Calculated properties

Calculations on AuRbO₂ in Cmcm with r2SCAN yield a m_h* along the heaviest direction of 21.97 m0, a DOS effective mass m_d* for holes of 7.75 m0, a splitting between the top two valence bands at the VBM of 0.18 eV, a minimum splitting between the top two valence bands near the VBM of 0.01 eV, a ratio of the larger to the smaller of the average electron and hole effective masses of 1.87 and an average effective mass of the heavier carrier of 2.51 m0.
With r2SCAN, we obtain for Al₂HgO₄ in Fd3̄m a m_h* along the heaviest direction of 1.16 m0, a splitting between the top two valence bands at the VBM of 0.00 eV, a smallest vertical gap to the next band up among states near the conduction band edge of 2.92 eV, a minimum splitting between the top two valence bands near the VBM of 0.00 eV, an abs(E_c↑ − E_c↓) of 0.00 eV and a splitting between the spin-up and spin-down valence band maxima of 0.00 eV.
Measurements on PbS (Fm-3m) find a hole mass of 0.1 m_e. Calculations on PbS in Cmcm with r2SCAN+rVV10 yield a m_h* along the heaviest direction of 1.87 m0, a splitting between the top two valence bands at the VBM of 0.77 eV, a smallest vertical gap to the next band up among states near the conduction band edge of 2.00 eV and a minimum splitting between the top two valence bands near the VBM of 0.54 eV.
With r2SCAN, we obtain for ordered SnSe₀.₅S₀.₅ in P2₁/m a m_h* along the heaviest direction of 2.35 m0, a splitting between the top two valence bands at the VBM of 0.47 eV, a smallest vertical gap to the next band up among states near the conduction band edge of 0.63 eV, a minimum splitting between the top two valence bands near the VBM of 0.21 eV and an average in-plane electron effective mass (r2SCAN) of 0.19 m0.